Computed values

Al2As3In in Cc, #9, hole transport by r²SCAN+SOC => Seebeck coefficient at 900 K (doping 1e+18 per cm³) 673 μV/K, Seebeck coefficient at 900 K (doping 1e+19 per cm³) 476 μV/K, Seebeck coefficient at 900 K (doping 1e+20 per cm³) 285 μV/K, Seebeck coefficient at 900 K (doping 1e+21 per cm³) 125 μV/K
K2PdSe2 in Immm, #71, n-type carriers by r²SCAN+SOC (remark: The undoped crystal's own electrons and holes change the coefficient by 10 μV/K or more up to 10¹⁸ per cm³ at 900 K, and the second set's often at heavier doping and lower temperature too. Those values hang on the gap, and on giving electrons and holes the same relaxation time. r2SCAN usually makes a gap too narrow. HSE06 gives these bands a gap of 1.62 eV) => Seebeck coefficient at 900 K (doping 1e+18 per cm³) -514 μV/K, Seebeck coefficient at 900 K (doping 1e+19 per cm³) -510 μV/K, Seebeck coefficient at 900 K (doping 1e+20 per cm³) -318 μV/K, Seebeck coefficient at 900 K (doping 1e+21 per cm³) -126 μV/K